First-principles data

We ran r2SCAN on an Al-for-Mg substitution adjacent to a B-for-Mg substitution in magnesia (#225) (remark: Al_Mg–B_Mg(-3) can rearrange into a lower defect; Al_Mg–B_Mg(-3) has rearranged away from the named sites; the host may rearrange around Al_Mg–B_Mg(-3); some electrons of Al_Mg–B_Mg(-3) may be the host's own; Al_Mg–B_Mg can rearrange into a lower defect) and found that its metastable E(-2/-3) - E_VBM is 5.63 eV.

When ZrPd2P2 (#164) is calculated with r2SCAN, the ε_2 at 0.5 eV excluding the intraband (Drude) term is 28, the ε_2 at 0.75 eV excluding the intraband (Drude) term is 11, the ε_2 at 1 eV excluding the intraband (Drude) term is 8.5, the ε_2 at 1.25 eV excluding the intraband (Drude) term is 11, the ε_2 at 1.5 eV excluding the intraband (Drude) term is 14 and the ε_2 at 2 eV excluding the intraband (Drude) term is 14.

When NbCo5Ga4 (P4/mmm) is calculated with r2SCAN, the DOS(E_F) is 0.32 per eV per atom.

When indium manganite (#194) is calculated with r²SCAN+U (remark: In frozen waves, with the same functional and other k-points, the mode nearest to the one at 305 cm⁻¹ lies at 318, so that frequency is doubtful), the per cent change in a-axis length for a unit-cell volume change of 1 per cent is 0.34 and the percent change in lattice parameter c per 1% change in volume is 0.32.

We ran r²SCAN+rVV10 shifted to the HSE06 gap on RbTlCu2Br4 (#23) and found that its refractive index at 589 nm for light polarized along a is 2.05, its refractive index n_b at 589 nm is 2.02 and its refractive index at 589 nm for light polarized along c is 2.04.

We ran r2SCAN on NbAsO4 (#4) and found that its ΔH_f is -2.2 eV atom⁻¹.

We ran r2SCAN on substitutional W in bcc iron (#229) (substituted fraction x = 1/32) and found that its a is 2.866 Å, its average distance from the dopant site to its 8 nearest neighbors is 2.516 Å and its relative change in volume per atom is -0.098 %.

We ran PBEsol on HfTi3Nb2Sb2 (Pmm2) and found that its bulk elastic modulus is 145 GPa.

We ran r2SCAN on La4Pd12Ge (#229) and found that its ε_2 at 0.5 eV excluding the intraband (Drude) term is 44, its ε_2 at 0.75 eV excluding the intraband (Drude) term is 21, its ε_2 at 1 eV excluding the intraband (Drude) term is 19, its ε_2 at 1.25 eV excluding the intraband (Drude) term is 22, its ε_2 at 1.5 eV excluding the intraband (Drude) term is 17 and its ε_2 at 2 eV excluding the intraband (Drude) term is 15.

When C49-structured TiSi2 (111) with a Tl (0001) overlayer is calculated with r²SCAN+rVV10, the ideal work of separation (W_sep) is 1.12 J m⁻², the W_ad (capped at 2γ_metal) is 0.94 J m⁻², the contact angle (CA) is 0 ° and the interfacial distance is 2.25 Å.

We ran vdW-DF2 on NaCu2LaP2 (#164) and found that its ΔH_f is -0.8 eV atom⁻¹.

When the (100) surface of In2AlN3 (Imm2) is calculated with r²SCAN+rVV10, the E_surf is 1.9 J m⁻².

We ran PET-OMAD-S (machine-learned potential) on SnPb4S2Te3 (I4mm) and found that its volume is 30 Å³/atom.

When Au2GaSn2 (#36) is calculated with rev-vdW-DF2 (remark: doubtful: it includes the strain energy of another functional's geometry), the ΔH_f is -0.1 eV atom⁻¹.

We ran r2SCAN on NaBaUN3 (#15) and found that its per-atom electron population of the occupied Ba(5p) states is 5.9, its occupied Ba 5p band centre relative to the VBM is -12.77 eV, its per-atom electron population of the occupied U(6d) states is 2.3, its occupied U 6d band centre relative to the VBM is -3.17 eV, its per-atom electron population of the occupied U(5f) states is 2.7 and its occupied U 5f band centre relative to the VBM is -1.63 eV.

When Li3PO4 (010) with a TiN (001) overlayer is calculated with r²SCAN+rVV10, the interfacial distance is 2.37 Å.

We ran r²SCAN+rVV10 with HSE06 band edges on a H interstitial defect in Ca2MgAs2 (#36) (in the growth limit that most favours this defect) and found that its energy of defect formation with the Fermi level at the gap centre is 1.36 eV.

When Rh2TiGa (#139) is calculated with r2SCAN, the ΔH_f is -1.0 eV atom⁻¹.

When p-type conduction in AuRhS2 (#166) is calculated with HSE06 with spin–orbit coupling, the Seebeck coefficient at 600 K and a carrier concentration of 1e+18 cm⁻³ is 690 uV/K, the Seebeck coefficient at 600 K and a carrier concentration of 1e+19 cm⁻³ is 492 uV/K, the Seebeck coefficient at 600 K and a carrier concentration of 1e+20 cm⁻³ is 296 uV/K and the Seebeck coefficient at 600 K and a carrier concentration of 1e+21 cm⁻³ is 118 uV/K.

We ran r²SCAN+rVV10 on tetragonal Hf3Ge2 (100) covered by CsCl-type PrHg (110) and found that its separation work is 2.38 J m⁻², its shortest distance across the interface is 2.70 Å and its junction contact potential is -0.133 eV.

When trigonal Ge2Sb2Te5 (0001) covered by orthorhombic BaBr2 (001) is calculated with r²SCAN+rVV10, the separation work is 0.24 J m⁻², the shortest distance across the interface is 3.46 Å and the potential step due to the interface dipole is 0.17 eV.

We ran PBE0 on InGaAl2N4 (C2/m) (at 8 GPa) (remark: without LO-TO splitting) and found that its maximum zone-center phonon frequency (no LO-TO splitting) is 747 cm-1.

We ran r2SCAN on Hf4SnC2Sb (P-6m2) (remark: metallic, and in good metals electrons carry most of the heat) and found that its bulk modulus divided by modulus of rigidity is 2.03, its longitudinal sound velocity is 4.59 km/s, its transverse acoustic velocity is 2.50 km/s, its v_m is 2.79 km/s, its θ_Debye is 321 K and its minimum lattice thermal conductivity is 0.80 W/(m·K).

When Y2MnInC (#123) is calculated with r2SCAN, the max. atomic-sphere spin moment m_s is 3.21 Bohr magnetons.

We ran r²SCAN+U on Na3PuI6 (C2) and found that its Pu spin moment magnitude (with SOC) is 4.76 Bohr magnetons and its total spin magnetization with SOC is 4.86 μB per formula unit.

We ran r²SCAN+U on Ca3CoO6 (#5) and found that its shortest Co–O bond length is 1.76 Å and its shortest Ca–O bond length is 2.30 Å.

When Y2MnPt3Ge4 (#115) is calculated with r2SCAN, the worst-axis ρ_0λ is 30.7 ×10⁻¹⁶ Ω m².

When BaVOF4 (#43) (evaluated at temperature T = 300 K) is calculated with r²SCAN+U, the frequency below which phonons contribute 50% of κ_L is 41 cm-1 and the frequency below which phonons contribute 90% of κ_L is 166 cm-1.

When Y2FeAlC (P4/mmm) is calculated with r2SCAN, the volume is 19 Å³/atom.

We ran r²SCAN+rVV10 on C14H18N4O4 (#14) and found that its per-atom electron population of the occupied N(2p) states is 3.8 and its occupied N 2p band centre relative to the VBM is -5.23 eV.

We ran r²SCAN with spin–orbit coupling on n-type conduction in normal spinel magnesium orthostannate and found that its Seebeck coefficient at 600 K and a carrier concentration of 1e+18 cm⁻³ is -435 uV/K, its Seebeck coefficient at 600 K and a carrier concentration of 1e+19 cm⁻³ is -243 uV/K and its Seebeck coefficient at 600 K and a carrier concentration of 1e+20 cm⁻³ is -88 uV/K.

When AlV2Te4 (#227) is calculated with r²SCAN+rVV10, the V_zz(Al) is 0.00 ×10²¹ V/m², the V_zz(V) is -0.34 ×10²¹ V/m², the vanadium electric field gradient (EFG) asymmetry parameter is 0.00, the unsigned quadrupole coupling constant (QCC) of V is 0.432 MHz, the highest ν_NQR(V) is 0.093 MHz and the V_zz(Te) is 20.8 ×10²¹ V/m².